compound; symmetry; case; functional; remark; energy relative to the ferromagnetic start [meV per Co atom]
orthorhombic Co3GeSi; Cmcm; treated as non-magnetic; LDA; doubtful: it includes the strain energy of another functional's geometry; 2.24